DFT results

RbSb₂Se₄ (P1̄, triclinic) by r2SCAN+rVV10 → total magnetic moment 0.00 μB per formula unit
Mg₅S₆ (R3̄m, rhombohedral) by hybrid DFT (HSE06) → total magnetic moment 0.00 μB per formula unit